First-principles data

## C10H8N6Se2Zn in Cmce, O incorporated on the N sublattice, 8f (0, 0.1, 0.86), at equilibrium with the competing phases the host would decompose into
r²SCAN+rVV10 with HSE06 band edges results
formation energy ΔE_f with the Fermi level at the center of the bandgap: 1.33 eV